In3Ga3SSe5 (No. 8); rVV10; conventional cell volume (Z = 2): 665.1 Å³
ZnSCl (No. 11); PBE+D3(BJ); unit-cell volume: 112.9 Å³; number of atoms in the cell: 6; volume per atom: 18.82 Å³